| Formula | Symmetry | Case | Method | Result |
|---|---|---|---|---|
| orthorhombic VMoIrPt | Pmmm | - | r²SCAN | free-carrier plasma energy without interband screening 6.13 eV; ħω of the lowest plasmon 12.95 eV; solar absorptivity of the opaque material 35 %; visible light transmittance of a 10 nm film 10 %; hyperbolic bandwidth 0.00 eV; interband ε$_2$ averaged over 800–2500 nm 38 |
| trigonal BaMg$_2$N$_2$ | P-3m1 | at 9 GPa | PBEsol | lowest zone-centre optic mode frequency (negative when imaginary) 84.36 cm^-1; directionally averaged lattice thermal conductivity κ$_L$ at 300 K 8.913 W/mK; κ$_L$ perpendicular to c at 300 K 10.60 W/mK; c-axis component of the lattice thermal conductivity tensor at 300 K 5.531 W/mK; κ$_l$,avg (300 K, no isotope scattering) 9.082 W/mK |